Crystal	Space group	Theory	Result
MnGaO5B	P21/c, #14	r2SCAN+U	volume of the conventional unit cell (Z = 4) 281.3 Å³
strontium calcium selenide SrCa3Se4	Pm-3m, #221	GGA-PBEsol	volume of the conventional unit cell 212.7 Å³; number of formula units Z 1
potassium beryllium phosphide K4BeP2	R-3m, #166	GGA-PBEsol	volume of the conventional unit cell (hexagonal axes) 650.3 Å³; number of atoms in the cell 21
Hf-Ni-Pd compound Hf6NiPd	Pm-3, #200	r²SCAN	volume of the conventional unit cell (8 atoms) 154.1 Å³; volume per atom 19.26 Å³
strontium tin arsenide SrSn2As2	C2/m, #12	HSE06	volume of the conventional unit cell 279.7 Å³; number of atoms in the cell 10
HgCd2O3	Cm	GGA-PBEsol	volume of the conventional unit cell (24 atoms) 405.9 Å³
titanium bismuth sulfide Ti2Bi5S12	C2/m, #12	HSE06	volume of the conventional unit cell (38 atoms) 909.0 Å³
La3ScTe4	Cmmm	r2SCAN+rVV10	volume of the conventional unit cell (Z = 2) 506.4 Å³; volume per atom 31.65 Å³